Calculated properties

At the HSE06 level, Cl3CsHg [No. 123] shows a unit cell volume of 158.1 Å³, a number of formula units Z of 1 and a volume per atom of 31.62 Å³. According to MACE-MPA-0 (machine-learned potential), O4SiTi [No. 3] has a unit cell volume of 290.5 Å³ and a number of atoms in the cell of 18. According to r²SCANh, LaO4Ta [No. 61] has a unit cell volume of 661.9 Å³ and a number of formula units Z of 8. According to r²SCAN+SOC, Sn5Ge4Si [Imm2] has a unit-cell volume of 567.4 Å³ and a number of atoms in the cell of 20. According to HSE06, FeHf4Zn [No. 123] (remark: doubtful: a missing or small moment may come from starting with too little spin, or none) has a unit cell volume of 112.6 Å³ and a number of atoms in the cell of 6. According to r2SCAN, CuK2O6Pt2 [No. 12] has a volume of the conventional unit cell (Z = 2) of 305.4 Å³ and a volume per atom of 13.88 Å³. According to r²SCAN+rVV10, F6SeZn [No. 2] has a conventional cell volume of 223.0 Å³ and a number of atoms in the cell of 16. According to r²SCAN+SOC, Al3CdGe2Y3 [No. 189] has a unit cell volume (Z = 1) of 187.9 Å³. At the BEEF-vdW level, As3Cd3S2Sc3Se [No. 8] shows a unit-cell volume of 685.1 Å³ and a number of formula units Z of 2. According to PBEsol, FePt4Ru [No. 65] has a cell volume of 170.7 Å³ and a number of atoms in the cell of 12. At the r2SCAN level, BaYRu4As4 [P4/mmm] shows a volume of the unit cell (Z = 1) of 195.4 Å³. At the PET-OMat-S (machine-learned potential) level, In2GaAs3 [P1] shows a volume of the conventional unit cell (12 atoms) of 331.8 Å³.